strontium indium nitride (Sr5In2N4) in Cmce
functional: DFT (r2SCAN)
field gradient Vzz (In): 14.5 ×10²¹ V/m²
field gradient's asymmetry (In): 0.41
quadrupole coupling size (In): 271 MHz
highest NQR line (In): 44.5 MHz

ZnGeTeO6 in P-31c
functional: DFT (r2SCAN)
field gradient Vzz (Zn): -0.49 ×10²¹ V/m²
field gradient's asymmetry (Zn): 0.00
quadrupole coupling size (Zn): 1.44 MHz
highest NQR line (Zn): 0.432 MHz
field gradient Vzz (Ge): 2.32 ×10²¹ V/m²
field gradient's asymmetry (Ge): 0.00

Y-Ni-Ag compound Y12Ni6Ag in Im-3
functional: DFT (r2SCAN)
field gradient Vzz (Y): -3.60 ×10²¹ V/m²
field gradient Vzz (Ni): 5.91 ×10²¹ V/m²
field gradient's asymmetry (Ni): 0.92
quadrupole coupling size (Ni): 23.2 MHz
highest NQR line (Ni): 13.1 MHz

zirconium iron germanide (Zr3FeGe2) in Pnma
functional: DFT (r2SCAN)
field gradient Vzz (Fe): 4.06 ×10²¹ V/m²
field gradient's asymmetry (Fe): 0.32

barium palladium zinc germanide (Ba2Pd6ZnGe) in C2/m
functional: DFT (r2SCAN)
field gradient Vzz (Ba): 1.85 ×10²¹ V/m²
field gradient's asymmetry (Ba): 0.88
quadrupole coupling size (Ba): 10.5 MHz
highest NQR line (Ba): 5.91 MHz
field gradient Vzz (Zn): -10.6 ×10²¹ V/m²
field gradient's asymmetry (Zn): 0.23

Bi2MnGeS6 in R3
functional: DFT (r2SCAN)
field gradient Vzz (Mn): 1.24 ×10²¹ V/m²
field gradient's asymmetry (Mn): 0.25
quadrupole coupling size (Mn): 9.87 MHz
highest NQR line (Mn): 2.92 MHz
field gradient Vzz (Ge): 0.64 ×10²¹ V/m²
field gradient's asymmetry (Ge): 0.48

C7H8ClNOZn in P212121
functional: r²SCAN+rVV10
field gradient Vzz (N): -5.53 ×10²¹ V/m²
field gradient's asymmetry (N): 0.15
quadrupole coupling size (N): 2.73 MHz
highest NQR line (N): 2.15 MHz
field gradient Vzz (Zn): 5.13 ×10²¹ V/m²
field gradient's asymmetry (Zn): 0.87

C11H13CuN5O4 in P-1
functional: r²SCAN+rVV10
field gradient Vzz (Cu): -17.2 ×10²¹ V/m²
field gradient's asymmetry (Cu): 0.02
quadrupole coupling size (Cu): 91.7 MHz
highest NQR line (Cu): 45.8 MHz

Fe-Zn-Ga compound Fe5ZnGa2 in I4/mmm
functional: DFT (r2SCAN)
field gradient Vzz (Zn): -5.14 ×10²¹ V/m²
field gradient's asymmetry (Zn): 0.00
quadrupole coupling size (Zn): 15.2 MHz
highest NQR line (Zn): 4.55 MHz
field gradient Vzz (Ga): 4.70 ×10²¹ V/m²
field gradient's asymmetry (Ga): 0.01

La5RhSe4 in I4/mmm
functional: r²SCAN+rVV10
field gradient Vzz (Rh): 16.6 ×10²¹ V/m²
field gradient's asymmetry (Rh): 0.00

Mg-Au compound MgAu3 in P63/mmc
functional: DFT (r2SCAN)
field gradient Vzz (Mg): -0.22 ×10²¹ V/m²
field gradient's asymmetry (Mg): 0.00
quadrupole coupling size (Mg): 1.04 MHz
highest NQR line (Mg): 0.312 MHz

LaMg2Ge2 in I4/mmm
functional: DFT (r2SCAN)
field gradient Vzz (La): 4.76 ×10²¹ V/m²
field gradient's asymmetry (La): 0.00
quadrupole coupling size (La): 23.7 MHz
highest NQR line (La): 5.08 MHz
field gradient Vzz (Mg): -0.17 ×10²¹ V/m²
field gradient's asymmetry (Mg): 0.00